| formula | volume of the unit cell [Å³], measured |
|---|---|
| BiNCa3 (cubic Pm3m anti-perovskite, Pm-3m, 5 atoms per cell, 305 K) | 116.8 |
| AuIn2 (fluorite, Fm-3m, Z = 4) | 274.9 |